compound	symmetry	functional	result
Mg2Sc6N	Fm-3m	HISS	unit cell volume (36 atoms) 763.3 Å³; volume per atom 21.20 Å³
monoclinic aluminum niobate	-	PET-MAD-S 1.6+D3(BJ) (machine-learned potential)	unit cell volume 280.3 Å³; number of formula units Z 4
CuPt-ordered In2PAs	-	DFT-PBEsol	unit cell volume (hexagonal axes) 321.5 Å³; number of formula units Z 3
antiperovskite La3InN	Pm-3m	vdW-DF-cx	unit cell volume (Z = 1) 131.0 Å³; volume per atom 26.20 Å³
Ta2MoN3	P-6	DFT-PBE	unit cell volume 68.16 Å³; number of atoms in the cell 6
Ti8Ga5C4	P-6m2	DFT-r2SCAN	unit cell volume (Z = 1) 237.5 Å³
C3Ge12Si	R3m	DFT-PBEsol	unit cell volume (hexagonal axes, 48 atoms) 878.3 Å³; volume per atom 18.30 Å³
Cu2MnSiS3Se	Cm	DFT-PBEsol	unit cell volume 296.8 Å³; number of atoms in the cell 16
In3NPAs	Cm	PET-MAD-S 1.6 (machine-learned potential)	unit cell volume 270.8 Å³; number of formula units Z 2
HfZrO4	P-4m2	DFT-PBEsol	unit cell volume (6 atoms) 65.66 Å³; volume per atom 10.94 Å³
L12 lanthanum tristannide	Pm-3m	DFT-PBEsol	unit cell volume 105.8 Å³; number of formula units Z 1; volume per atom 26.46 Å³
Ti7GaN2	Fm-3m	DFT-r2SCAN	unit cell volume 562.5 Å³; number of formula units Z 4
B2 MgY	-	DFT-r2SCAN	unit cell volume (2 atoms) 55.39 Å³; volume per atom 27.70 Å³
MnCuSn	Pnma	PET-OMat-S (machine-learned potential)	unit cell volume 198.9 Å³; number of atoms in the cell 12
HfMoSn2S8	C2/m	DFT-r2SCAN	unit cell volume (Z = 2) 554.7 Å³
Cs2TiCl6	Fm-3m	r²SCAN+rVV10	unit cell volume 1045 Å³; number of atoms in the cell 36; volume per atom 29.04 Å³
CaTiSe2	Pmmn	DFT-r2SCAN	unit cell volume (Z = 20) 1803 Å³
Ta5Cr	P4/mmm	DFT-HSE06	unit cell volume (6 atoms) 102.0 Å³
HfZrTi2O8	P2	PET-OMat-S (machine-learned potential)	unit cell volume 139.1 Å³; number of formula units Z 1; volume per atom 11.59 Å³
InB4P5	Cm	PBE+D3(BJ)	unit cell volume 271.8 Å³; number of formula units Z 2
ordered Sn0.5Ge0.5	R-3m	PET-OMat-S (machine-learned potential)	unit cell volume (hexagonal axes, 12 atoms) 364.7 Å³
AgAl5	Pmmm	HSEsol	unit cell volume 97.64 Å³; number of formula units Z 1
Ag2In2GeO6	C2/m	MACE-MPA-0 (machine-learned potential)	unit cell volume 342.6 Å³; number of formula units Z 2
BiOTe2	C2	DFT-r2SCAN	unit cell volume (Z = 4) 426.7 Å³